Simulation summary

compound & symmetry & case & functional & remark & result \\
\hline
monolayer arsenene on TiN(110) & - & - & r2SCAN+rVV10 & the sheet didn't stay whole & unrelaxed work of separation 1.915 J/m²; spacing 2.416 Å; work function of the contact 3.090 eV; change of vacuum level on adding the sheet 1.176 eV \\
Co$_{3}$PdV$_{2}$ & C2, no. 5 & lattice parameters set to V$_{2}$Co$_{3}$Ni values & DFT (PBEsol) & - & density of states within about 0.2 eV of the Fermi level 1.243 states/eV per atom; spin polarisation near the Fermi level -26.60 %; largest spin moment on one atom 0.625 μB \\
Bi$_{2}$CoFeO$_{6}$ & P4mm, no. 99 & - & r2SCAN+U & - & electrons per atom (filled shells, Bi 6s) 1.8; band centre from the valence band top (filled shells, Bi 6s) -8.66 eV; electrons per atom (filled shells, Bi 6p) 1.3; band centre from the valence band top (filled shells, Bi 6p) -3.73 eV; electrons per atom (filled shells, Co 3d) 6.9; band centre from the valence band top (filled shells, Co 3d) -4.33 eV \\
ErCu3O2(SeO3)2Cl francisite & - & T/K = 300 & r2SCAN meta-GGA & - & median free path (heat carriers) 2.5 nm; median speed (heat carriers) 1.8 km/s; median lifetime (heat carriers) 1.6 ps \\